At the r2SCAN+rVV10 level, Sn2P2S6 (space group R-3) shows a unit cell volume (hexagonal axes) of 721.8 Å³, a number of formula units Z of 3 and a volume per atom of 24.06 Å³.

According to PET-OMat-S (machine-learned potential), Co3PtNi2 (space group I41/amd) has a unit cell volume (Z = 4) of 281.1 Å³ and a volume per atom of 11.71 Å³.

At the MACE-MPA-0 (machine-learned potential) level, Fe2P-type dipalladium silicide shows a unit cell volume (Z = 3) of 130.1 Å³ and a volume per atom of 14.46 Å³.

At the PBEsol level, RhCo$_{4}$ (space group #87) shows a unit cell volume of 111.9 Å³ and a number of atoms in the cell of 10.

According to PBEsol, InAl$_{2}$P$_{2}$As (space group #44) has a unit cell volume of 272.8 Å³ and a number of atoms in the cell of 12.

According to PET-OMat-S (machine-learned potential), NiSi3TaZr (space group Amm2) has a unit cell volume of 187.0 Å³, a number of formula units Z of 2 and a volume per atom of 15.58 Å³.

According to LDA, sodium sulfhydrate (space group #87) has a unit cell volume of 374.9 Å³ and a number of atoms in the cell of 24.

At the r²SCAN level, Mg2Nb3O8 (space group C2/m) shows a unit cell volume (Z = 2) of 305.3 Å³.

According to LDA, WAl$_{2}$Cu (space group #123) has a unit cell volume of 54.78 Å³, a number of atoms in the cell of 4 and a volume per atom of 13.69 Å³.

According to r2SCAN+D3(BJ), AgH$_{4}$WNO$_{4}$ (space group #82) has a unit cell volume (Z = 2) of 278.1 Å³.

At the r²SCAN level, La$_{2}$Th$_{2}$O$_{4}$Te$_{3}$ (space group #139) shows a unit cell volume (Z = 2) of 491.5 Å³.

At the SevenNet-l3i5 (machine-learned potential) level, Mg2ZnCdSn2O8 (space group Imm2) shows a unit cell volume (28 atoms) of 353.2 Å³ and a volume per atom of 12.61 Å³.